We ran r2SCAN on LiMg2CoFeS5 in P1 and found that its crystal density is 2.65 g/cm3, its signed distance to the hull of all other phases (positive above) is 60 meV atom⁻¹ and its cohesive energy is 4.01 eV/atom.
We ran r2SCAN+rVV10 on Im-3m Ra(110) on a P6/mmm TaB2(10-11) substrate and found that its work of separation W_sep is 1.62 J m-2, its shortest film–substrate distance is 2.88 Å and its contact potential difference Φ(film) − Φ(substrate) is -2.15 eV.
When crystalline TaTi on amorphous HfO2 with 2 O/nm² between them is calculated with r2SCAN with HSE06 band edges (remark: a learned potential made the glass; doubtful), the barrier height Φ_Bp is 4.35 eV.
When ScMgPdSn in F-43m, no. 216 is calculated with r2SCAN, the occupation n_3d per Sc atom is 2.0, the mean energy of the filled scandium 3d states measured from the Fermi level is -2.20 eV, the occupation n_4d per Pd atom is 9.5, the mean energy of the filled palladium 4d states measured from the Fermi level is -3.17 eV, the occupation n_5s per Sn atom is 1.5 and the mean energy of the filled tin 5s states measured from the Fermi level is -8.15 eV.
We ran r2SCAN on Zr3N in Cmme, no. 67 and found that its ⟨V_Bader⟩(Zr) is 19.7 Å³ and its ⟨V_Bader⟩(N) is 12.7 Å³.
We ran HSE06 on K2NaNpBr6 in P21/c, no. 14 and found that its computed E_g^dir is 3.81 eV.
When BaCuAuP in P4/nmm, no. 129 is calculated with r2SCAN, the L* is 64, the redness (a*) is 11, the color parameter b* is 1 and the chroma (C*_ab) is 11.
When Cl on C's site in 4H-SiC in P63mc (site 2b at 1/3 2/3 0.44) is calculated with HSE06, the zero-phonon transition energy for hole capture by the q = +2 defect is 1.80 eV, the structural relaxation energy after a defect of charge +2 captures a hole is 0.44 eV, the average phonon energy ⟨ħω⟩ for hole trapping at a defect of charge +2 is 71 meV, the HR factor S, lower limit (h⁺ capture, charge state +2) is 6.3, the classical barrier for nonradiative hole capture in charge state +2 is 1.04 eV and the PL band maximum ħω_max for radiative capture of a VBM hole in charge state +2 is 1.36 eV.
We ran HSE06 + SOC on InAs/In0.1875Al0.4375Ga0.375As0.25Sb0.75 on InP(001) and found that its conduction band step from the first layer to the second layer is 1.15 eV, its valence band step from the second layer to the first layer is -0.423 eV, its computed E_g(first layer) is 0.319 eV and its computed E_g(second layer) is 1.05 eV.
We ran r2SCAN on HfTiNbSn in P4mm, no. 99 and found that its bulk modulus is 126 GPa.
We ran LDA on zinc dissolved at low concentration in ScHf5N5 in C2/m, no. 12 and found that its solution energy of Zn on the Hf site is 2.94 eV, its solution energy of Zn on the Hf site at saturation is 3.49 eV and its misfit volume of substitutional zinc on the hafnium sublattice is -2.6 Å³.
When the (110) surface of BeHgS2 in I-42d (7.7 Å film) is calculated with r2SCAN, the surface ionisation energy is 6.38 eV.